DFT results

[LDA] Cd3MgS2TeSe (Cm): cell volume V (16 atoms) = 429.6 Å³
[vdW-DF] Cu3Ni (Pmmm): cell volume V = 48.63 Å³, number of formula units Z = 1
[r2SCAN] Na7O6P (Pna21): cell volume V (56 atoms) = 763.8 Å³
[PBEsol] LiY2Si2 (P4/mbm): cell volume V = 207.8 Å³, number of formula units Z = 2
[r2SCAN] Ba2KTeO6 (P21/c): cell volume V (20 atoms) = 337.6 Å³, volume per atom = 16.88 Å³
[r2SCAN] Na2ZrSi4O11·2H2O (P21/c): cell volume V = 563.0 Å³, number of atoms in the cell = 48
[vdW-DF2] VAu2 (Cmcm): cell volume V = 227.0 Å³, number of formula units Z = 4
[r2SCAN] CuSrNa (P-3m1): cell volume V (Z = 2) = 212.6 Å³, volume per atom = 35.43 Å³
[r²SCAN+U] Mn2LiAsO6 (R3): cell volume V (hexagonal axes, Z = 3) = 282.3 Å³
[r2SCAN] AlZr3 (I4/mmm): cell volume V (8 atoms) = 169.4 Å³
[PET-OMat-S (machine-learned potential)] Ni2CoIrSi4 (Pm): cell volume V (Z = 1) = 102.2 Å³
[r2SCAN] Ru3AlHf2 (P-3m1): cell volume V = 93.67 Å³, number of formula units Z = 1
[vdW-DF2] SnSi3As4S4 (P1): cell volume V (12 atoms) = 330.3 Å³
[r2SCAN] Ni2RuSi6 (P-3m1): cell volume V (9 atoms) = 122.4 Å³
[r2SCAN] LiK5Sb2 (R-3m): cell volume V (hexagonal axes) = 908.9 Å³, number of formula units Z = 3
[PBE] Cd3SiO5 (P4/nmm): cell volume V (18 atoms) = 243.3 Å³, volume per atom = 13.52 Å³
[r2SCAN] NiAl14 (P42/mnm): cell volume V = 467.4 Å³, number of formula units Z = 2
[MACE-MPA-0 (machine-learned potential)] KLaPbSeTe2 (Cmcm): cell volume V = 917.9 Å³, number of formula units Z = 4, volume per atom = 38.25 Å³
[rev-vdW-DF2] GeYSb3Te7 (P3m1): cell volume V = 383.5 Å³, number of formula units Z = 1
[r2SCAN] Sn2CaS3 (I4/mmm): cell volume V = 291.1 Å³, number of formula units Z = 2
[PET-OMat-S (machine-learned potential)] NiIrMo2 (I4/mmm): cell volume V = 112.6 Å³, number of formula units Z = 2
[PBEsol] imiterite HgAg2S2: cell volume V = 196.9 Å³, number of atoms in the cell = 10
[HISS] MoO3 (Cc): cell volume V (Z = 4) = 221.5 Å³, volume per atom = 13.85 Å³
[PW91] Na2ZnMnO4 (P-6m2): cell volume V = 104.1 Å³, number of formula units Z = 1, volume per atom = 13.01 Å³